Simulation summary

r2SCAN+rVV10 predicts that Ag3Er2CsTe5 [Cmcm, orthorhombic] has an electron mass (along a) of 0.23 m_e, an electron mass (along c) of 1.7 m_e and an electron mass (along b) of 2.5 m_e.
r²SCAN gives U2PbSrO8 [R-3m, rhombohedral] an electron mass (in the ab plane) of 2.8 m_e.
r2SCAN+U predicts that PdMnAgO4 [Imma, orthorhombic] has an electron mass (along a) of 0.48 m_e, an electron mass (along c) of 0.62 m_e and an electron mass (along b) of 1.1 m_e.
r2SCAN+rVV10 predicts that ZnCeRbSe3 [Cmcm, orthorhombic] has an electron mass (along c) of 7.4 m_e and an electron mass (along a) of 9.4 m_e.
r²SCAN predicts that TaEuNa5P4 [Cc, monoclinic] has an electron mass (at 9° from [101]) of 0.46 m_e, an electron mass (along b) of 1.3 m_e and an electron mass (at 5° from [10−1]) of 1.6 m_e.
r²SCAN predicts that ZrK2O3 [Pnma, orthorhombic] has an electron mass (along c) of 0.54 m_e, an electron mass (along b) of 0.54 m_e and an electron mass (along a) of 0.57 m_e.
r²SCAN gives IrRb2Br2F4 [I4/mmm, tetragonal] an electron mass (in the ab plane) of 33 m_e.
r2SCAN+rVV10 gives Na2SrPuSe4 [P2/m] an electron mass (along b) of 2.4 m_e and an electron mass (along c) of 2.6 m_e.
r²SCAN predicts that SnNbP2O8 [C2/m, monoclinic] has an electron mass (along b) of 4.6 m_e, an electron mass (normal to the bc plane) of 4.8 m_e and an electron mass (along c) of 12 m_e.
r²SCAN gives Li7P3S11 [P-1, triclinic] an electron mass (at 23° from the normal to the bc plane) of 1.2 m_e, an electron mass (at 12° from [011]) of 1.6 m_e and an electron mass (at 13° from [110]) of 4.1 m_e.
r²SCAN gives GaPdF6 [P-1, triclinic] an electron mass (at 3° from c) of 18 m_e and an electron mass (at 17° from [110]) of 31 m_e.
r²SCAN gives KYS2O8 [R-3, rhombohedral] an electron mass (in the ab plane) of 4.6 m_e.
r²SCAN predicts that Al2CuLiS4 [I-4, tetragonal] has an electron mass (in the ab plane) of 0.37 m_e and an electron mass (along c) of 0.68 m_e.
r2SCAN+rVV10 predicts that C14H15N5O6 [Pc, monoclinic] has an electron mass (along b) of 2.3 m_e and an electron mass (along c) of 3.2 m_e.
r²SCAN predicts that Al2CO [Pna21, orthorhombic] has an electron mass (along c) of 0.28 m_e, an electron mass (along b) of 0.29 m_e and an electron mass (along a) of 0.33 m_e.
r2SCAN+rVV10 predicts that BiIBr4 [C2/c, monoclinic] has an electron mass (along [101]) of 0.52 m_e, an electron mass (at 3° from [10−1]) of 5.8 m_e and an electron mass (along b) of 6.3 m_e.
r2SCAN+rVV10 gives BiCdSr2Sb [Cmc21, orthorhombic] an electron mass (along c) of 0.096 m_e, an electron mass (along b) of 0.097 m_e and an electron mass (along a) of 0.13 m_e.
r2SCAN+U gives K3Cr3TiO8 [R-3m] an electron mass (in the ab plane) of 2.8 m_e and an electron mass (along c) of 4.3 m_e.
r2SCAN+U gives MnP4O12 [P21, monoclinic] an electron mass (along a) of 3.5 m_e and an electron mass (along b) of 33 m_e.
r2SCAN+rVV10 predicts that C10H6I2 [Cc, monoclinic] has an electron mass (at 2° from a) of 0.90 m_e, an electron mass (at 2° from the normal to the ab plane) of 5.3 m_e and an electron mass (along b) of 49 m_e.
r²SCAN gives RbTa3O6(TeO3)2 [Pbcm] an electron mass (along c) of 0.64 m_e, an electron mass (along b) of 4.9 m_e and an electron mass (along a) of 5.0 m_e.
r²SCAN gives RuInZn2O6 [C2/c, monoclinic] an electron mass (along b) of 4.5 m_e, an electron mass (at 14° from [101]) of 4.7 m_e and an electron mass (at 17° from [10−1]) of 15 m_e.
r2SCAN+rVV10 predicts that Sn2PbSrBr8 [P2/m, monoclinic] has an electron mass (along b) of 0.31 m_e, an electron mass (at 3° from c) of 0.91 m_e and an electron mass (at 3° from the normal to the bc plane) of 3.8 m_e.
r²SCAN gives TlTc(SO4)2 [R-3] an electron mass (in the ab plane) of 6.6 m_e.